Calculated properties

compound & symmetry & system & theory & remark & result \\
\hline
Sn2WO5 & P21/c & positive charge carriers (holes) & r²SCAN with spin–orbit coupling & - & Seebeck coefficient at 300 K (doping 1e+18 per cm³) 678 μV/K; Seebeck coefficient at 300 K (doping 1e+19 per cm³) 480 μV/K; Seebeck coefficient at 300 K (doping 1e+20 per cm³) 284 μV/K; Seebeck coefficient at 300 K (doping 1e+21 per cm³) 102 μV/K \\
Bi2MgO6 & P42/mnm & positive charge carriers (holes) & r²SCAN with spin–orbit coupling & The undoped crystal's own electrons and holes change the coefficient by 10 μV/K or more up to 10¹⁹ per cm³ at 300 K, up to 10²⁰ at 600 K and up to 10²⁰ at 900 K, and the second set's often at heavier doping and lower temperature too. Those values, of which some even have their sign reversed, hang on the gap, and on giving electrons and holes the same relaxation time. r2SCAN usually makes a gap too narrow. HSE06 gives these bands a gap of 1.09 eV & Seebeck coefficient at 300 K (doping 1e+19 per cm³) 328 μV/K; Seebeck coefficient at 300 K (doping 1e+20 per cm³) 175 μV/K; Seebeck coefficient at 300 K (doping 1e+21 per cm³) 48 μV/K \\
CaAgBi & P63mc & n-type carriers & HSE06 with spin–orbit coupling & - & Seebeck coefficient at 300 K (doping 1e+18 per cm³) -48 μV/K; Seebeck coefficient at 300 K (doping 1e+19 per cm³) -51 μV/K; Seebeck coefficient at 300 K (doping 1e+20 per cm³) -61 μV/K; Seebeck coefficient at 300 K (doping 1e+21 per cm³) -49 μV/K \\
KCdSb & P4/nmm & holes & r²SCAN with spin–orbit coupling & The undoped crystal's own electrons and holes change the coefficient by 10 μV/K or more up to 10²⁰ per cm³ at 300 K, up to 10²⁰ at 600 K and up to 10²⁰ at 900 K, and the second set's often at heavier doping and lower temperature too. Those values, of which some even have their sign reversed, hang on the gap, and on giving electrons and holes the same relaxation time. r2SCAN usually makes a gap too narrow. HSE06 gives these bands a gap of 0.14 eV & Seebeck coefficient at 300 K (doping 1e+18 per cm³) -36 μV/K; Seebeck coefficient at 300 K (doping 1e+19 per cm³) -20 μV/K; Seebeck coefficient at 300 K (doping 1e+20 per cm³) 64 μV/K; Seebeck coefficient at 300 K (doping 1e+21 per cm³) 36 μV/K \\